DFT results

With r²SCAN+U, we obtain for La2Co2O5 (space group Pnma) a Pugh ratio (K/G) of 3.09, a P-wave velocity VP of 5.17 km s⁻¹, a transverse elastic wave velocity vt of 2.46 km s⁻¹, a Debye velocity of 2.77 km s⁻¹, a Debye characteristic temperature of 343 K and a minimum lattice thermal conductivity of 0.97 W m-1 K-1.
Calculations on ordered Ga0.75Al0.25P0.25As0.75 (space group P3m1) with mBEEF yield a computed Eg (direct) of 1.252 eV.